Au10InSn [C2/m, No. 12] was studied in vdW-DF3-opt2, where its unit cell volume equals 438.3 Å³ and its number of formula units Z equals 2.
Mg2YSc3Pd6 [I4mm, No. 107] was studied in MACE-MPA-0 (machine-learned potential), where its unit cell volume equals 436.2 Å³, its number of atoms in the cell equals 24 and its volume per atom equals 18.17 Å³.
Within r²SCAN, Mg7Zn [Im-3m] is found to have a cell volume of 337.6 Å³ and a number of atoms in the cell of 16.
Ir8Rh2Co [C2/m, No. 12] was studied in GGA-PBEsol, where its unit cell volume (Z = 2) equals 299.6 Å³.